DFT results

GGA-PBEsol gives TiHf2O6 (space group I4/mmm, tetragonal) a unit cell volume of 183.1 Å³, a number of formula units Z of 2 and a volume per atom of 10.17 Å³.

MACE-MPA-0 (machine-learned potential) predicts that ordered Sc2Si0.5Ge0.5S (space group P2/m, monoclinic) has a unit cell volume of 153.4 Å³ and a number of atoms in the cell of 8.

GGA-PBE gives CoVP (space group Pnma, orthorhombic) a unit cell volume (Z = 4) of 137.2 Å³ and a volume per atom of 11.43 Å³.

MACE-MPA-0 (machine-learned potential) gives Ba2PdTe (space group R-3m) a unit cell volume (hexagonal axes, Z = 3) of 480.6 Å³.

r²SCAN predicts that YO (space group R-3m, rhombohedral) has a unit cell volume (hexagonal axes) of 216.7 Å³ and a number of atoms in the cell of 12.

rev-vdW-DF2 predicts that ordered In0.625Ga0.375Te0.25Se0.5S0.25 (space group Pm, monoclinic) has a unit cell volume (16 atoms) of 460.1 Å³ and a volume per atom of 28.76 Å³.

GGA-PBEsol predicts that SnGa2Pt7 (space group I4/mmm, tetragonal) has a unit cell volume of 323.0 Å³, a number of formula units Z of 2 and a volume per atom of 16.15 Å³.

PET-OMAD-S (machine-learned potential) predicts that Nb2ZrN3 (space group P-62m, hexagonal) has a unit cell volume (12 atoms) of 130.1 Å³ and a volume per atom of 10.84 Å³.

MACE-MPA-0 (machine-learned potential) predicts that Ta3GeO8 (space group I-42m, tetragonal) has a unit cell volume of 279.1 Å³, a number of atoms in the cell of 24 and a volume per atom of 11.63 Å³.

PET-OMat-S (machine-learned potential) predicts that KBr (space group P6_3/mmc, hexagonal) has a unit cell volume (4 atoms) of 185.8 Å³ and a volume per atom of 46.46 Å³.

r²SCAN predicts that GaMoB (space group Cmcm, orthorhombic) has a unit cell volume of 139.3 Å³ and a number of formula units Z of 4.

GGA-PBEsol gives CaHgO2 (space group P63/mmc) a unit cell volume of 135.9 Å³ and a number of atoms in the cell of 8.

r²SCAN gives monoclinic Cu2SiS3 a unit cell volume of 418.1 Å³, a number of formula units Z of 4 and a volume per atom of 17.42 Å³.

MACE-MPA-0 (machine-learned potential) predicts that InAgO (space group P4/mmm) has a unit cell volume (3 atoms) of 51.84 Å³ and a volume per atom of 17.28 Å³.

r²SCAN gives AuNi4N (space group C2/c, monoclinic) a unit cell volume of 266.2 Å³, a number of atoms in the cell of 24 and a volume per atom of 11.09 Å³.

GGA-PBEsol gives AlInZn (space group P4mm, tetragonal) a unit cell volume (Z = 1) of 59.52 Å³.

r2SCAN+rVV10 predicts that V2IrO7 (space group P-1, triclinic) has a unit cell volume of 202.6 Å³ and a number of formula units Z of 2.

GGA-PBE predicts that InBP2 (space group R3m, rhombohedral) has a unit cell volume (hexagonal axes, 12 atoms) of 223.6 Å³ and a volume per atom of 18.64 Å³.

GGA-PBEsol predicts that Co2PtSi2 (space group P4/mbm, tetragonal) has a unit cell volume of 115.8 Å³, a number of formula units Z of 2 and a volume per atom of 11.58 Å³.

r²SCAN gives RhNi4Sc5 (space group P4/mmm, tetragonal) a unit cell volume of 157.8 Å³ and a number of atoms in the cell of 10.

PW91 gives SnC5Si2 (space group P3m1) a unit cell volume of 88.67 Å³ and a number of formula units Z of 1.

HSE06+D3 predicts that GaZnAgS3 (space group Cm, monoclinic) has a unit cell volume (12 atoms) of 243.7 Å³ and a volume per atom of 20.31 Å³.

r²SCAN gives Y4PtInGe4 (space group C2/m) a unit cell volume (Z = 4) of 871.2 Å³.

r²SCAN predicts that InAg2Mg6 (space group Immm, orthorhombic) has a unit cell volume of 772.9 Å³, a number of formula units Z of 4 and a volume per atom of 21.47 Å³.